Within PBEsol, Ti4C2AsSe in P-6m2 is found to have a unit cell volume of 104.0 Å³ and a number of formula units Z of 1.

ScTe in Fm-3m was studied in LDA, where its cell volume equals 190.7 Å³, its number of atoms in the cell equals 8 and its volume per atom equals 23.83 Å³.

Within PET-OMAD-S (machine-learned potential), Mg3Au2Zn in P4/mmm is found to have a unit cell volume of 103.1 Å³ and a number of formula units Z of 1.

Within r2SCAN+rVV10, Cd4ZnTe5 in R3m is found to have a cell volume (hexagonal axes) of 999.6 Å³ and a number of formula units Z of 3.

Within RPBE+D3, GeS2 in P42/nmc is found to have a unit cell volume of 139.1 Å³ and a number of atoms in the cell of 6.

Within r²SCAN, Ni3TeO6 in R3 is found to have a conventional cell volume (hexagonal axes, Z = 3) of 310.2 Å³ and a volume per atom of 10.34 Å³.

Pt2PbBi3 in Pm was studied in r²SCAN, where its unit-cell volume (6 atoms) equals 159.7 Å³ and its volume per atom equals 26.62 Å³.

Within r²SCAN, B2 YZn is found to have a volume of the unit cell (2 atoms) of 45.28 Å³ and a volume per atom of 22.64 Å³.